We ran r2SCAN meta-GGA on In2Ga (C2/m) and found that its cohesive energy E_c is 2.48 eV atom⁻¹, its Fermi-level density of states is 0.38 per eV per atom, its Sommerfeld constant without mass enhancement is 2.67 mJ/(mol K²) and its ρ is 6.96 g/cm³. When Nb3VMn4 (P4/mmm) is calculated with r2SCAN meta-GGA, the cohesive energy E_c is 4.62 eV atom⁻¹, the Fermi-level density of states is 0.51 per eV per atom, the Sommerfeld constant without mass enhancement is 9.52 mJ/(mol K²) and the ρ is 7.91 g/cm³. When Ti3MoMn4 (P4/mmm) is calculated with r2SCAN meta-GGA, the cohesive energy E_c is 4.14 eV atom⁻¹, the Fermi-level density of states is 0.49 per eV per atom, the Sommerfeld constant without mass enhancement is 9.20 mJ/(mol K²) and the ρ is 7.17 g/cm³. When MgIn6Sn2 (P-3m1) is calculated with r2SCAN meta-GGA, the cohesive energy E_c is 2.48 eV atom⁻¹, the Fermi-level density of states is 0.33 per eV per atom, the Sommerfeld constant without mass enhancement is 7.02 mJ/(mol K²), the ρ is 6.63 g/cm³ and the spin-orbit-corrected formation energy per atom is 0.036 eV atom⁻¹. When ordered Ba0.875Sr0.0625Ca0.0625 (P4/mmm) is calculated with r2SCAN meta-GGA, the cohesive energy E_c is 2.04 eV atom⁻¹, the Fermi-level density of states is 0.88 per eV per atom, the Sommerfeld constant without mass enhancement is 2.07 mJ/(mol K²) and the ρ is 3.26 g/cm³. We ran r2SCAN meta-GGA on CaIn6Ga (P4/mmm) and found that its cohesive energy E_c is 2.58 eV atom⁻¹, its Fermi-level density of states is 0.40 per eV per atom, its Sommerfeld constant without mass enhancement is 7.52 mJ/(mol K²) and its ρ is 6.56 g/cm³. We ran r2SCAN+rVV10 on La2Sb2TeS (P4mm) and found that its cohesive energy E_c is 4.89 eV atom⁻¹, its Fermi-level density of states is 0.09 per eV per atom, its Sommerfeld constant without mass enhancement is 1.26 mJ/(mol K²) and its ρ is 6.53 g/cm³. When ordered VGa0.75Al0.25 (Pm) is calculated with r2SCAN meta-GGA, the cohesive energy E_c is 4.12 eV atom⁻¹, the Fermi-level density of states is 0.34 per eV per atom, the Sommerfeld constant without mass enhancement is 1.62 mJ/(mol K²) and the ρ is 6.30 g/cm³. We ran r2SCAN meta-GGA on LaY15Sc4 (P4/mmm) and found that its cohesive energy E_c is 4.02 eV atom⁻¹, its Fermi-level density of states is 0.92 per eV per atom, its Sommerfeld constant without mass enhancement is 43.2 mJ/(mol K²) and its ρ is 4.28 g/cm³. We ran r2SCAN meta-GGA on In5Al (Cm) and found that its cohesive energy E_c is 2.53 eV atom⁻¹, its Fermi-level density of states is 0.43 per eV per atom, its Sommerfeld constant without mass enhancement is 6.12 mJ/(mol K²) and its ρ is 6.61 g/cm³. When Ti2MnFe3 (P6_3/mmc) is calculated with r2SCAN meta-GGA, the cohesive energy E_c is 4.61 eV atom⁻¹, the Fermi-level density of states is 0.47 per eV per atom, the Sommerfeld constant without mass enhancement is 6.60 mJ/(mol K²) and the ρ is 6.51 g/cm³. When MgIn8 (I4/mmm) is calculated with r2SCAN meta-GGA, the cohesive energy E_c is 2.35 eV atom⁻¹, the Fermi-level density of states is 0.34 per eV per atom, the Sommerfeld constant without mass enhancement is 7.20 mJ/(mol K²) and the ρ is 6.86 g/cm³. When Y8Zr (I4/mmm) is calculated with r2SCAN meta-GGA, the cohesive energy E_c is 4.19 eV atom⁻¹, the Fermi-level density of states is 1.01 per eV per atom, the Sommerfeld constant without mass enhancement is 21.51 mJ/(mol K²) and the ρ is 4.62 g/cm³. When VMnAl (P4/nmm) is calculated with r2SCAN meta-GGA, the cohesive energy E_c is 4.05 eV atom⁻¹, the Fermi-level density of states is 0.60 per eV per atom, the Sommerfeld constant without mass enhancement is 4.23 mJ/(mol K²) and the ρ is 5.28 g/cm³. We ran r2SCAN meta-GGA on ordered In3.5Ga1.5Sn (P2/m) and found that its cohesive energy E_c is 2.57 eV atom⁻¹, its Fermi-level density of states is 0.42 per eV per atom, its Sommerfeld constant without mass enhancement is 6.00 mJ/(mol K²), its ρ is 6.47 g/cm³ and its spin-orbit-corrected formation energy per atom is 0.080 eV atom⁻¹. When Cr3RuRh4 (I4/mmm) is calculated with r2SCAN meta-GGA, the cohesive energy E_c is 4.94 eV atom⁻¹, the Fermi-level density of states is 0.75 per eV per atom, the Sommerfeld constant without mass enhancement is 14.16 mJ/(mol K²) and the ρ is 10.21 g/cm³. When GdMnGe (Pnma) is calculated with r2SCAN meta-GGA, the cohesive energy E_c is 4.39 eV atom⁻¹, the Fermi-level density of states is 0.44 per eV per atom, the Sommerfeld constant without mass enhancement is 3.12 mJ/(mol K²) and the ρ is 7.71 g/cm³. We ran r2SCAN meta-GGA on KSn2 (P6_3/mmc) and found that its cohesive energy E_c is 2.67 eV atom⁻¹, its Fermi-level density of states is 0.39 per eV per atom, its Sommerfeld constant without mass enhancement is 2.73 mJ/(mol K²), its ρ is 4.91 g/cm³ and its spin-orbit-corrected formation energy per atom is -0.214 eV atom⁻¹. When TiP4 (C2/c) is calculated with r2SCAN meta-GGA, the cohesive energy E_c is 4.13 eV atom⁻¹, the Fermi-level density of states is 0.36 per eV per atom, the Sommerfeld constant without mass enhancement is 4.20 mJ/(mol K²) and the ρ is 3.29 g/cm³. We ran r2SCAN meta-GGA on Hg5InI (Imm2) and found that its cohesive energy E_c is 0.95 eV atom⁻¹, its Fermi-level density of states is 0.11 per eV per atom, its Sommerfeld constant without mass enhancement is 1.89 mJ/(mol K²), its ρ is 9.34 g/cm³ and its spin-orbit-corrected formation energy per atom is -0.071 eV atom⁻¹. When Nb5WMn4 (P4/mmm) is calculated with r2SCAN meta-GGA, the cohesive energy E_c is 5.26 eV atom⁻¹, the Fermi-level density of states is 0.54 per eV per atom, the Sommerfeld constant without mass enhancement is 12.7 mJ/(mol K²), the ρ is 9.74 g/cm³ and the spin-orbit-corrected formation energy per atom is 0.047 eV atom⁻¹. When BaRh2Sn (Pmmn) is calculated with r2SCAN meta-GGA, the cohesive energy E_c is 4.52 eV atom⁻¹, the Fermi-level density of states is 0.64 per eV per atom, the Sommerfeld constant without mass enhancement is 6.00 mJ/(mol K²), the ρ is 7.77 g/cm³ and the spin-orbit-corrected formation energy per atom is -0.471 eV atom⁻¹. We ran r2SCAN meta-GGA on Ti2Mn3Co (R-3m) and found that its cohesive energy E_c is 4.15 eV atom⁻¹, its Fermi-level density of states is 0.72 per eV per atom, its Sommerfeld constant without mass enhancement is 10.20 mJ/(mol K²) and its ρ is 6.25 g/cm³. We ran r2SCAN+rVV10 on AgNpI6 (C2/m) and found that its cohesive energy E_c is 2.83 eV atom⁻¹, its Fermi-level density of states is 0.25 per eV per atom, its Sommerfeld constant without mass enhancement is 4.64 mJ/(mol K²), its ρ is 5.82 g/cm³ and its spin-orbit-corrected formation energy per atom is -0.722 eV atom⁻¹.